{"compound": "Cs2RbAsF6", "space_group": "Fm-3m", "method": "mBEEF", "cell volume [Å³]": 863.3, "number of formula units Z": 4}